Simulation summary

the study of doping limits (r2SCAN+rVV10, against HSE06's band edges) predicts that Zn3BeS4 (I-42m) has a p-type doping limit above the valence-band top of -0.26 eV and a n-type doping limit below the conduction-band bottom of 0.78 eV.

the study of doping limits (r2SCAN+rVV10, against HSE06's band edges) predicts that In2GaAs3 (Cmc21) has a p-type doping limit above the valence-band top of -0.83 eV and a n-type doping limit below the conduction-band bottom of -0.80 eV.